orthorhombic SnSe in No. 62 by DFT (PBE) => unit cell volume 226.5 Å³, number of formula units Z 4, volume per atom 28.31 Å³
Hg2SeS in No. 115 by revPBE => unit cell volume 119.4 Å³, number of formula units Z 1, volume per atom 29.85 Å³
β-CuCl by DFT (r2SCAN) => unit cell volume (4 atoms) 76.88 Å³, volume per atom 19.22 Å³
CdFrICl2 in No. 123 by LAK => unit cell volume (5 atoms) 175.6 Å³